rVV10 gives monoclinic ordered Hf0.25Zr0.75Se3 (Cm) a conventional cell volume (32 atoms) of 790.3 Å³.
PBE+D3(BJ) predicts that hexagonal ordered GaSe0.5S0.5 (P-6m2) has a conventional cell volume of 184.6 Å³ and a number of atoms in the cell of 8.